hybrid DFT (HSE06) predicts that BaAuZn2Pb (I4mm) has a volume of the conventional unit cell (10 atoms) of 254.2 Å³ and a volume per atom of 25.42 Å³.

PET-OMAD-S (machine-learned potential) gives Nb2O5 (C2/m) (remark: doubtful: a label or description may not fit the structure that was computed) a volume of the unit cell (Z = 2) of 250.1 Å³.

DFT (r2SCAN) predicts that Sr2LaSbO6 (P21/c) has a volume of the conventional unit cell (Z = 2) of 302.0 Å³.

SevenNet-l3i5 (machine-learned potential) gives MgHf2Au3 (P4/mmm) a unit cell volume of 115.6 Å³, a number of atoms in the cell of 6 and a volume per atom of 19.26 Å³.

DFT (PBE) predicts that Li11Sn3 (Immm) has a unit cell volume of 495.9 Å³ and a number of formula units Z of 2.

r2SCAN+D3 predicts that CeRu4P12 (Im-3) has a conventional cell volume of 517.1 Å³ and a number of formula units Z of 2.

DFT (r2SCAN) gives OsAs4 (C2221) a unit cell volume (20 atoms) of 380.9 Å³ and a volume per atom of 19.04 Å³.

DFT (PBE) gives TiO2-II a unit-cell volume (Z = 4) of 126.0 Å³.